Simulation summary

Crystal, Symmetry, System, Method, Result
HoPtSn, P-62m, -, r²SCAN, Fermi-level DOS including spin-orbit effects 0.29 per eV per atom
CaGa2Sb2 (calcium gallium antimonide), P6_3/mmc, -, r²SCAN+rVV10, compression modulus 51 GPa
Ba6P2I3Br, C2/m, -, r²SCAN+rVV10, n(Ba 5p) per atom summed over filled states 6.0; barycentre of the filled part of the Ba 5p band referenced to the Fermi energy -14.76 eV; n(P 3p) per atom summed over filled states 5.0; barycentre of the filled part of the P 3p band referenced to the Fermi energy -2.30 eV; n(I 5p) per atom summed over filled states 5.7; barycentre of the filled part of the I 5p band referenced to the Fermi energy -5.47 eV
film of Hf(0001) on BiOI(001), -, -, r²SCAN+rVV10, shortest nearest-neighbor distance across the interface 2.95 Å
V6SnAs (vanadium tin arsenide), Pm-3, -, r²SCAN, magnetization M 0.00 μB/atom
CsKAsH, P3m1, -, GGA-PBEsol, mean atomic volume 31.4 Å3/atom
intermetallic BaSr6Ca, Pm-3, -, r²SCAN, shear modulus G 6.5 GPa; Young's modulus 16.3 GPa; Poisson's ratio (μ) 0.26; mass per unit volume 2.60 g/cm3; bulk modulus (K) 11.3 GPa; universal anisotropy factor A_U 3.0
intermetallic NaBaBi, P-62m, -, HSE06 + spin-orbit coupling, a-axis electrical conductivity per relaxation time σ/τ of the undoped material at 300 K 7.1e-05 ×10¹⁸ per Ω m s; a-axis electrical conductivity per relaxation time σ/τ of the undoped material at 600 K 0.022 ×10¹⁸ per Ω m s; a-axis electrical conductivity per relaxation time σ/τ of the undoped material at 900 K 0.19 ×10¹⁸ per Ω m s; intrinsic σ/τ along c at 300 K 7.7e-05 ×10¹⁸ per Ω m s; intrinsic σ/τ along c at 600 K 0.020 ×10¹⁸ per Ω m s; intrinsic σ/τ along c at 900 K 0.18 ×10¹⁸ per Ω m s
BaLaBiBeS5, P212121, (100) surface, r²SCAN+rVV10, E_surf 0.64 J/m²
NaTa3O8 (sodium tantalum oxide), P2_1/c, -, r²SCAN, computed band gap E_g 4.12 eV
CdPoAt, C2/m, -, r²SCAN+rVV10, mean atomic volume 39.9 Å3/atom
intermetallic La5Ni2Al3, Cmcm, -, r²SCAN, mean atomic volume 25.6 Å3/atom